First-principles data

CaAu2InS4 [I-42m]; DFT (PBEsol); unit-cell volume (16 atoms) 337.6 Å³
indium aluminum arsenide In3AlAs4 [Pmm2]; PET-OMat-S (machine-learned potential); cell volume 223.6 Å³; number of formula units Z 1
Bh-ordered CoPt; EAM (force field); unit-cell volume (Z = 1) 25.38 Å³
LaCuGa [P-62m]; DFT (r2SCAN); volume of the unit cell 187.2 Å³; number of formula units Z 3
strontium ruthenium iron oxide Sr2RuFeO6 [Fm-3m]; MACE-MPA-0 (machine-learned potential) (remark: not the ground state); unit cell volume 501.8 Å³; number of atoms in the cell 40; volume per atom 12.54 Å³
zirconium titanium nitride ZrTi5N6 [C2/m]; DFT (r2SCAN); cell volume V (Z = 2) 239.8 Å³
Ti-Ru-Al compound TiRu3Al5 [Imm2]; DFT (PBEsol); volume of the unit cell (Z = 2) 298.4 Å³
titanium germanide TiGe [Cmcm]; BEEF-vdW; volume of the unit cell 130.1 Å³; number of formula units Z 4
sodium titanium arsenide Na2TiAs2 [Ibam]; r2SCAN+rVV10; cell volume 504.0 Å³; number of atoms in the cell 20; volume per atom 25.20 Å³
MnSiO3 [P21/c]; r2SCANh; unit cell volume (Z = 8) 458.0 Å³
BiPtI [P42/mmc]; r2SCAN+rVV10; unit cell volume 370.6 Å³; number of formula units Z 4; volume per atom 30.88 Å³
Fr2BaPbF6 [R3]; r2SCAN+SOC; volume of the conventional unit cell (hexagonal axes, 30 atoms) 719.3 Å³